DFT results

r2SCAN meta-GGA run on Ba8O24Sb4Zr3 in I4/mmm, no. 139, for T = 600 K finished: lattice thermal conductivity within one 100 nm grain (a) = 2.0 W/(m K), lattice thermal conductivity within one 100 nm grain (b) = 2.0 W/(m K), lattice thermal conductivity within one 100 nm grain (c) = 1.7 W/(m K)
r2SCAN meta-GGA run on SSc3Se3 in I4_132, no. 214 finished: shear modulus = 44.1 GPa, Young's modulus = 107 GPa, Poisson ratio = 0.22, density = 4.35 g/cm³, hydrostatic bulk modulus = 63.3 GPa, universal anisotropy index = 0.18
r²SCAN+D3(BJ)-ATM run on ZrPd2Al5 in I4/mmm, (100) surface, 8.2 Å film finished: calculated band gap = 0.0 eV
DFT (PBEsol) run on Al4Fe5Si in P4/mmm, no. 123 finished: density of states within about 0.2 eV of the Fermi level = 1.014 states/eV per atom, spin polarisation near the Fermi level = -56.24 %, shear modulus (Hill average) = 119.5 GPa, Young's modulus (Hill average) = 299.4 GPa, elastic constant C11 = 315.0 GPa, elastic constant C12 = 152.5 GPa
r²SCAN with HSE06 band edges run on rock-salt magnesium selenide, As_Se (remark: further charges may be stable) finished: emission width at 300 K (electron capture at charge 0) = 0.42 eV
r2SCAN meta-GGA run on Cl2F12Sn7 in P-6, no. 174 finished: calculated least direct gap with spin-orbit coupling = 3.55 eV
r²SCAN with spin–orbit coupling run on CsCuSe3Zr in Cmcm, no. 63, electrons (remark: The undoped crystal's own electrons and holes change the coefficient by 10 μV/K or more up to 10¹⁹ per cm³ at 600 K and up to 10²⁰ at 900 K, and the second set's often at heavier doping and lower temperature too. Those values hang on the gap, and on giving electrons and holes the same relaxation time. r2SCAN usually makes a gap too narrow. HSE06 gives these bands a gap of 0.95 eV) finished: highest power factor over relaxation time (300 K) = 24 ×10¹⁰ W/(m K² s), highest power factor over relaxation time (600 K) = 40 ×10¹⁰ W/(m K² s), highest power factor over relaxation time (900 K) = 50 ×10¹⁰ W/(m K² s)
r2SCAN meta-GGA run on AuPdSi2Y in I-4m2, no. 119 finished: states at Fermi level with spin-orbit coupling = 0.30 per eV per atom
r²SCAN+rVV10 run on Sm3GaO6 in Cmc21 finished: energy of formation = -3.4 eV per atom
r2SCAN meta-GGA run on Mg2NiY in Cmcm, no. 63 finished: states at the Fermi level = 0.58 per eV per atom
DFT-LDA run on orthorhombic antimony sulfide (remark: doubtful: it includes the strain energy of another functional's geometry) finished: energy of formation = -0.4 eV per atom [experimental value: formation enthalpy -151.4 kJ/mol (stibnite, 298.15 K)]
PET-OMat-S (machine-learned potential) run on BeHgMnSe3 in Imm2 (remark: not the ground state) finished: bulk modulus = 53 GPa
r²SCAN with HSE06 band edges run on ferroselite (iron diselenide), N_Se, at the allowed chemical potentials that minimize its formation energy (remark: further charges may be stable) finished: formation energy with Fermi level at valence band top (charge +1) = 3.57 eV, formation energy with Fermi level at valence band top (charge 0) = 4.24 eV, formation energy with Fermi level at valence band top (charge -1) = 5.18 eV
r²SCAN+rVV10 run on CV3 in Pmmn, no. 59 finished: density of states within about 0.2 eV of the Fermi level = 0.552 states/eV per atom
RPA on RPBE's orbitals, for r²SCAN+rVV10's lowest face run on rock-salt barium monoxide finished: surface energy by the RPA = 0.46 J/m²
r²SCAN+rVV10 run on alpha-SnO in P4/nmm, dilute Al solute (remark: it replaces Sn) finished: heat of solution at saturation = 2.62 eV, change of volume = -8.0 Å³ per solute atom, strongest binding with a neighbouring vacancy = 0.99 eV
r²SCAN+rVV10 run on HfO2 (101) [P4_2/nmc]/ZrGeO4 (112) [I4_1/a] stack, lattice match 2 finished: work of separation = 2.98 J/m², shortest distance across = 1.80 Å, interface dipole = -0.0919 eV
r2SCAN meta-GGA run on CuF6Y in R-3, no. 148 finished: distance to the next valence band of its spin = 0.00 eV
r2SCAN meta-GGA run on LaNiPdSi2 in I-4m2, no. 119 finished: colour CIELAB (L*) = 70, colour CIELAB (a*) = 1, colour CIELAB (b*) = -2, colour CIELAB (C*) = 2
r²SCAN+rVV10 run on KAs (001) [P2_12_12_1]/Sr4As2O (101) [I4/mmm] stack finished: work of separation = 0.59 J/m², shortest distance across = 2.73 Å, interface dipole = -0.22 eV
HSE06 hybrid DFT run on La2S4Zn in P2_1/m, no. 11 finished: calculated band gap = 1.5 eV
r²SCAN+rVV10 run on melt-quenched amorphous Al0.6La0.33Mg0.07O1.047N0.278 (remark: a learned potential made the glass) finished: density = 4.48 g/cm³
HSE06 hybrid DFT run on Ti4Ru2NiAl9 in P4mm, +3% uniaxial strain along [001] finished: density of states within about 0.4 eV of the Fermi level = 0.489 states/eV per atom, energy relative to the unstrained cell = 5.264 meV/atom, uniaxial stress, positive in tension = 3.877 GPa
r2SCAN meta-GGA run on TiRhZnIn in F-43m finished: nearest neighbours (Rh–In) = 2.74 Å, nearest neighbours (Ti–Rh) = 2.74 Å, nearest neighbours (Ti–Zn) = 2.74 Å